First-principles data

Q: What does DFT-r2SCAN give for Be3ZnTe3S (space group R3m)?
A: The conventional cell volume (hexagonal axes) is 521.9 Å³ and the number of formula units Z is 3.

Task: estimate the DFT-PBEsol result for LiAgF2 (space group C2/m).
Answer: conventional cell volume 93.75 Å³ and number of atoms in the cell 8

Task: estimate the DFT-HSE06 result for Ca2AuCu (space group P4/mmm).
Answer: conventional cell volume (Z = 1) 95.82 Å³

Q: What does TPSS give for HfTiAu2 (space group P4mm)?
A: The conventional cell volume (4 atoms) is 71.89 Å³.